Mn2Cu3NiO6 (space group C2/m) by PBE+U (remark: another spin order may be lower) => total magnetic moment per formula unit 9.0 μB
LiYMg2Cd4Te8 (space group P-3m1) by HSEsol => net magnetic moment 0.00 μB/formula unit
ZrAuGa (space group P-6m2) by r²SCAN => magnetic moment 0.00 μB per formula unit
Fe4Ni5Zn (space group Pmmm) by r²SCAN (remark: the magnetic order is undecided) => total spin moment 14.48 μB/formula unit
double perovskite Sr2ScTaO6 (space group P21/c) by HSE06 => total magnetic moment 0.00 μB/formula unit
Mn2FeCoC4 (space group I-4) by HSE06 (remark: another spin order may be lower) => magnetic moment 4.63 μB/formula unit
Sr2HfGeO6 (space group P4/mbm) by r²SCAN+rVV10 => magnetic moment per formula unit 0.00 μB
Fe5Ga (space group P4/mmm) by AM05 (remark: another spin order may be lower) => total magnetic moment 11.8 μB per formula unit
NaGdF4 (space group I41/amd) by r²SCAN => magnetic moment per formula unit 7.00 μB
CsNb3Se6 (space group P6322) by r²SCAN => magnetic moment 0.00 μB/formula unit
Mg2MnTa2O8 (space group C2/c) by r²SCAN+U => magnetic moment 0.00 μB/formula unit
CoNi5 (space group Amm2) by HSE03 => net moment 5.94 μB/formula unit